Simulation summary

LaMnO4 (space group P21/c) (at 600 K) was studied in r2SCAN+U, where its frequency below which heat is carried (50%) equals 53 cm-1 and its frequency below which heat is carried (90%) equals 289 cm-1.